DFT results

Within r2SCAN+rVV10, C16H12ClN3S in P-1 is found to have an energy above hull of 285 meV/atom, a cohesive energy of 5.13 eV/atom and a density of 1.51 g/cm³.
Within DFT (r2SCAN), the Zn-Ga-Al compound Zn3Ga4Al2 in P3m1 is found to have a states at the Fermi level of 0.34 per eV per atom.
Hole carriers in Sr-Sn compound Sr2Sn in Pnma was studied in r2SCAN with spin–orbit coupling (remark: The undoped crystal's own electrons and holes change the coefficient by 10 μV/K or more up to 10¹⁸ per cm³ at 600 K and up to 10¹⁹ at 900 K, and the second set's often at heavier doping and lower temperature too. Those values, of which some even have their sign reversed, hang on the gap, and on giving electrons and holes the same relaxation time. r2SCAN usually makes a gap too narrow. HSE06 gives these bands a gap of 0.57 eV), where its Seebeck coefficient at 300 K (doping 1e+18 per cm³) equals 458 μV/K, its Seebeck coefficient at 300 K (doping 1e+19 per cm³) equals 264 μV/K, its Seebeck coefficient at 300 K (doping 1e+20 per cm³) equals 102 μV/K and its Seebeck coefficient at 300 K (doping 1e+21 per cm³) equals 32 μV/K.
Within r2SCAN+rVV10 with HSE06 band edges, Cu_Tl in thallium copper thorium selenide (TlCuThSe3) in Cmcm (at the chemical potential limit most favorable to the defect) is found to have a formation energy with Fermi level in mid gap of 0.76 eV.
iron ruthenium rhodium germanide (FeRuRhGe) in F-43m was studied in DFT (r2SCAN), where its shear modulus equals 86 GPa and its Young's modulus equals 228 GPa.
SrTiV2O8 in P-3m1 was studied in DFT (r2SCAN), where its gap slope with pressure equals 11.1 meV/GPa, its computed gap slope with log volume equals -0.89 eV, its computed least direct gap slope with log volume equals -0.89 eV and its hydrostatic bulk modulus equals 80.4 GPa.
LiEuSiO4 in P21/c was studied in DFT (r2SCAN), where its nearest neighbours (Si–O) equals 1.63 Å, its nearest neighbours (Li–O) equals 1.94 Å and its nearest neighbours (Eu–O) equals 2.32 Å.
Within hybrid DFT (HSE06), francium sodium nickel fluoride (Fr2NaNiF6) in I4/mmm is found to have a computed least direct gap of 3.20 eV and a computed band gap with spin-orbit coupling of 3.02 eV.